Simulation summary

SOGGA predicts that Lu₄PAsBiSb in P2/m, No. 10 has a density of states within about 0.2 eV of the Fermi energy of 0.205 states/eV per atom.

DFT (PBEsol) gives W₆Ta in R3̄m, No. 166 a density of states within about 0.2 eV of the Fermi energy of 0.394 states/eV per atom, a G_Hill of 148.3 GPa, a VRH Young's modulus of 383.2 GPa, an elastic modulus C11 of 499.2 GPa, an elastic modulus C12 of 204.5 GPa and an elastic modulus C13 of 216.7 GPa.

hybrid DFT (HSE06) predicts that AlHf₄C₂Se in P6̄m2, No. 187 has a density of states within about 0.2 eV of the Fermi energy of 0.144 states/eV per atom.

rVV10 gives Nb₂NiS₄Se₂ in C2/m, No. 12 (under +3.6% shear between [001] and [010]) a density of states within about 0.2 eV of the Fermi energy of 0.201 states/eV per atom, an energy difference ΔE with respect to the unstrained lattice of 1.567 meV per atom and a tangential stress of 0.677 GPa.

DFT (PBEsol) gives InAgTi₄N₂ in P6̄m2, No. 187 a density of states within about 0.2 eV of the Fermi energy of 0.540 states/eV per atom, a G_Hill of 78.32 GPa, a VRH Young's modulus of 200.5 GPa, an elastic modulus C11 of 278.7 GPa, an elastic modulus C12 of 69.38 GPa and an elastic modulus C13 of 100.2 GPa.

vdW-DF3-opt2 gives AuLiBa₂As₂ in P6̄m2, No. 187 a density of states within about 0.2 eV of the Fermi energy of 0.028 states/eV per atom.

DFT (r2SCAN) gives Zn₂MnBa₂As₂O₂ in I4/mmm, No. 139 (+1% (001) biaxial strain, out-of-plane dimension fixed) a density of states within about 0.2 eV of the Fermi energy of 0.050 states/eV per atom, a spin polarization around the Fermi energy of 46.82 %, a maximum atom-resolved spin moment of 4.205 μ_B, an energy difference ΔE with respect to the unstrained lattice of 2.477 meV per atom and an average in-plane normal stress (+ tensile, − compressive) of 1.970 GPa.

DFT (PBEsol) predicts that ZnCuNiY in R3m, No. 160 has a density of states within about 0.2 eV of the Fermi energy of 0.561 states/eV per atom, a mean Fermi speed of 5.177 10⁵ m/s, a G_Hill of 39.50 GPa, a VRH Young's modulus of 103.9 GPa, an elastic modulus C11 of 182.7 GPa and an elastic modulus C12 of 84.23 GPa.